First-principles data

GdNi2Ge2 (I4/mmm)
functional: DFT (PBEsol)
remark: other calculations of this phase find no net moment
total magnetic moment: 7.14 μB per formula unit

FeLiMgO3 (Imm2)
functional: DFT (r2SCAN)
total magnetic moment: 0.00 μB per formula unit

Hf3In4 (P4/mbm)
functional: DFT (r2SCAN)
total magnetic moment: 0.00 μB per formula unit

Eu3F2In2O5 (I4/mmm)
functional: LDA+U
remark: another spin order may be lower
total magnetic moment: 20.97 μB per formula unit

B4OsZr (Pbam)
functional: DFT (r2SCAN)
total magnetic moment: 0.00 μB per formula unit

F4Na2Pd (P4/mmm)
functional: r2SCAN+rVV10
total magnetic moment: 0.00 μB per formula unit

Al2O9W2 (I4/m)
functional: DFT (r2SCAN)
total magnetic moment: 0.00 μB per formula unit

Bi2ClGdO4 (P4/mmm)
functional: DFT (PBE)
total magnetic moment: 0.00 μB per formula unit